1. magnesium cyanamide in P6$_{3}$/mmc, no. 194, S incorporated on the N sublattice ($\mathrm{S_{N}}$): HSE06 E(2-/3-) - E$_{VBM}$ 4.79 eV, E$_{CBM}$ - E(2-/3-) 0.18 eV